Simulation summary

Y6O5F8 (P21/c); r2SCAN; E_f -4.26 eV/atom
FeMn2Ni9 (P-3m1); rVV10 (remark: doubtful: it includes the strain energy of another functional's geometry); E_f -0.09 eV/atom
Ga3Ni2Pd (Cmmm); r2SCAN; E_f -0.42 eV/atom
NbRu3TaTi (P3m1); PBEsol; E_f -0.40 eV/atom
GaK6Na3Sb4 (P63/mmc); r²SCAN+rVV10; E_f -0.60 eV/atom
HfTi2Rh3Ni2B (Amm2); MACE-MPA-0 (machine-learned potential); E_f -0.69 eV/atom
InPd4Sn (Cmmm); vdW-DF-cx (remark: doubtful: it includes the strain energy of another functional's geometry); E_f -0.42 eV/atom
P2ScZr (P4/mmm); r2SCAN; E_f -1.63 eV/atom
O6PuSr2U (P21/c); r²SCAN+U; E_f -3.48 eV/atom
Br3Cs2Rb (P-3m1); MACE-MPA-0 (machine-learned potential); E_f -1.91 eV/atom
FeHf2Si2 (C2/m); SOGGA (remark: doubtful: it includes the strain energy of another functional's geometry); E_f -0.94 eV/atom
Mo3Co2Cu3 (R32); optB88-vdW (remark: doubtful: it includes the strain energy of another functional's geometry); E_f 0.33 eV/atom
AgPdZr4 (Cmmm); r2SCAN; E_f -0.29 eV/atom
BaCaMnO4 (I4mm); HSE06; E_f -2.39 eV/atom
HgPt (P4/mmm); BEEF-vdW; E_f 0.15 eV/atom
LiNbO3-type ZnSnO3 (R3c); r2SCAN; E_f -1.74 eV/atom
ZnAsI (Cmcm); LDA; E_f -0.49 eV/atom
MgNiPdSn (F-43m); r2SCAN; E_f -0.42 eV/atom
LiZn2V3O8 (C2/c); r²SCAN+U; E_f -2.29 eV/atom
LaPt2SbSn (P4/nmm); r2SCAN; E_f -1.01 eV/atom
Cr2MnTe4 (Fd-3m); r²SCAN+rVV10; E_f -0.49 eV/atom
AsBiSeZn (R3m); r2SCAN; E_f -0.33 eV/atom
Mg3LuTi2N3O3 (C2/m); SevenNet-0 (machine-learned potential); E_f -2.05 eV/atom
In2Sn5V3 (Cmmm); r2SCAN; E_f -0.05 eV/atom
CTa2Zn (P63/mmc); r2SCAN; E_f -0.45 eV/atom
BiLi3S4 (I-42m); r2SCAN; E_f -0.88 eV/atom
Al2CSn (R-3m); LDA (remark: doubtful: it includes the strain energy of another functional's geometry); E_f 0.02 eV/atom
Ir5Sc2Sn (Pbam); r2SCAN; E_f -0.74 eV/atom
RhSb2Sc (P-3m1); r2SCAN; E_f -0.80 eV/atom
AlAs3GaIn (Imm2); r2SCAN; E_f -0.47 eV/atom
Fe2P-type Pd2Si; HSEsol; E_f -0.89 eV/atom; vs measured: formation enthalpy = -240 kJ/mol (298 K)
F7InLu2 (Cmmm); SevenNet-0 (machine-learned potential); E_f -3.65 eV/atom